With r²SCAN + SOC, we obtain for monoclinic Ba2GaGeN in #11 (remark: The undoped crystal's own electrons and holes change the coefficient by 10 μV/K or more up to 10¹⁹ per cm³ at 300 K, up to 10²⁰ at 600 K and up to 10²⁰ at 900 K, and the second set's often at heavier doping and lower temperature too. Those values hang on the gap, and on giving electrons and holes the same relaxation time. r2SCAN usually makes a gap too narrow. HSE06 gives these bands a gap of 0.37 eV) an undoped Seebeck coefficient at 300 K in the density-of-states scattering model of 99 μV K⁻¹, an undoped Seebeck coefficient at 600 K in the density-of-states scattering model of 90 μV K⁻¹ and an undoped Seebeck coefficient at 900 K in the density-of-states scattering model of 75 μV K⁻¹.
With r2SCAN, we obtain for rhombohedral CaMgTe2 in #166 an E_form of -1.44 eV/atom.
Calculations on monoclinic P6Sc5Zr in #12 with r2SCAN yield an ωp of 3.63 eV, a root-mean-square Fermi velocity of 7.37 ×10⁵ m/s, a ρ·λ of 28.1 ×10⁻¹⁶ Ω m², a lowest Drude plasma frequency of 3.55 eV, a ħω_p (max) of 3.74 eV and a ρλ along the most favorable axis of 26.2 ×10⁻¹⁶ Ω m².
With r2SCAN, we obtain for cubic Cu6O8Y in #225 a spectral reflectance R(λ) at 450 nm of 19 %, a spectral reflectance R(λ) at 550 nm of 18 %, a spectral reflectance R(λ) at 633 nm of 24 % and a spectral reflectance R(λ) at 650 nm of 25 %.